Computed values

Nb3Pd intermetallic (space group Pm-3n, No. 223) | DFT-HSE06 | Poisson's ratio (Hill average) 0.317 | longitudinal speed of sound in a polycrystal 5.824 km/s | transverse speed of sound in a polycrystal 3.017 km/s | elastic Debye temperature 389.9 K